| Formula | Symmetry | Theory | Result |
|---|---|---|---|
| zinc titanium nitride | I-42d, #122 | MS1 | cell volume V 193.7 Å³; number of atoms in the cell 16; volume per atom 12.11 Å³ |
| BaAu2GaGe | I-4m2 | DFT-PBEsol | cell volume V (Z = 2) 224.4 Å³; volume per atom 22.44 Å³ |
| bismuth iron oxide | R3m, #160 | r2SCAN+U | cell volume V (hexagonal axes, Z = 3) 195.0 Å³ |
| Ni2MgSc6 | Immm, #71 | DFT-r2SCAN | cell volume V 744.1 Å³; number of atoms in the cell 36 |
| ZnCd3Mg2O6 | C2, #5 | r2SCAN+D3(BJ) | cell volume V (24 atoms) 402.9 Å³ |
| BeRb2Cs2Sb2 | R-3m, #166 | r2SCAN+rVV10 | cell volume V (hexagonal axes, 21 atoms) 974.0 Å³ |
| ScOF | R-3m | DFT-r2SCAN | cell volume V (hexagonal axes) 194.6 Å³; number of formula units Z 6 |
| SnPb3 | P-4m2, #115 | DFT-r2SCAN | cell volume V 161.3 Å³; number of formula units Z 1; volume per atom 40.32 Å³ |
| Ta2AlO6 | P4_2/mnm, #136 | DFT-HSE06 | cell volume V 191.9 Å³; number of atoms in the cell 18 |
| Cu7Al | Fm-3m | SG4 | cell volume V (32 atoms) 375.2 Å³ |
| K2CdGeSe4 | I-42m | MACE-MPA-0 (machine-learned potential) | cell volume V 464.7 Å³; number of atoms in the cell 16; volume per atom 29.04 Å³ |
| Cs2MgMnCl6 | Fm-3m | r2SCAN+U+rVV10 | cell volume V (Z = 4) 1040 Å³; volume per atom 25.99 Å³ |
| delafossite copper aluminum dioxide | R-3m, #166 | DFT-PBE | cell volume V (hexagonal axes) 123.1 Å³; number of atoms in the cell 12; volume per atom 10.26 Å³ |
| SnHgAg2SeS3 | Cm, #8 | DFT-PBEsol | cell volume V (16 atoms) 395.1 Å³ |
| Ga2Al2P2AsSb | Cm, #8 | DFT-PBEsol | cell volume V (16 atoms) 366.0 Å³ |
| dilithium peroxide | P-6m2, #187 | DFT-PBEsol | cell volume V (4 atoms) 32.80 Å³ |
| diniobium pentoxide | C2/m, #12 | SevenNet-l3i5 (machine-learned potential) | cell volume V 265.5 Å³; number of atoms in the cell 14 |
| TaNBr | P-3m1, #164 | DFT (LDA) | cell volume V (12 atoms) 201.4 Å³ |
| BiSbIn2S6 | Pm, #6 | DFT-PBEsol | cell volume V (Z = 1) 246.5 Å³ |
| GaFeY | Pnma, #62 | DFT-PBE | cell volume V 225.2 Å³; number of atoms in the cell 12 |
| Al3Ni2La5 | Cmcm, #63 | DFT-r2SCAN | cell volume V 1023 Å³; number of atoms in the cell 40 |
| InGa3N4 | P3m1, #156 | DFT-PBEsol | cell volume V 98.84 Å³; number of formula units Z 1 |
| SnGe2Se3 | P4/mmm | MACE-MPA-0 (machine-learned potential) | cell volume V 291.9 Å³; number of atoms in the cell 12 |
| As2Ga2AlSb5 | R3m, #160 | PET-OMAD-S (machine-learned potential) | cell volume V (hexagonal axes, Z = 3) 915.1 Å³; volume per atom 30.50 Å³ |
| PbSn4GeS6 | C2/m, #12 | PET-OMAD-S (machine-learned potential) | cell volume V (Z = 2) 557.5 Å³; volume per atom 23.23 Å³ |
| Cs2InH5 | P4/mmm | DFT-HSE06 | cell volume V (Z = 1) 178.2 Å³ |
| SrVSi3O9 | P-6c2 | PBE+U | cell volume V 367.9 Å³; number of formula units Z 2; volume per atom 13.14 Å³ |
| lutetium sesquiselenide | C2/m, #12 | optB86b-vdW | cell volume V (Z = 4) 529.0 Å³ |
| BiInAg2Sn | P3m1, #156 | DFT-PBEsol | cell volume V (Z = 2) 246.4 Å³ |
| BiAsO4 | Pbcn | DFT-PBEsol | cell volume V (Z = 4) 313.9 Å³; volume per atom 13.08 Å³ |
| SrLiAs | P4/nmm, #129 | SOGGA | cell volume V 135.5 Å³; number of formula units Z 2; volume per atom 22.58 Å³ |
| NiSbS | P213 | DFT-PBEsol | cell volume V 200.9 Å³; number of atoms in the cell 12 |